Q: What does PET-MAD-S 1.6+D3(BJ) (machine-learned potential) give for orthorhombic CsHg2InSe4 [I222]?
A: The cell volume V (Z = 2) is 535.5 Å³.

Task: estimate the GGA-PBE result for Sr2VH6 [P-3m1].
Answer: cell volume V (Z = 1) 106.6 Å³

Q: What does GGA-PBEsol give for monoclinic RaPtBr2Cl4 [C2]?
A: The cell volume V (16 atoms) is 443.5 Å³.

Q: What does LDA give for cubic tungsten [Im-3m]?
A: The cell volume V is 30.74 Å³ and the number of atoms in the cell is 2.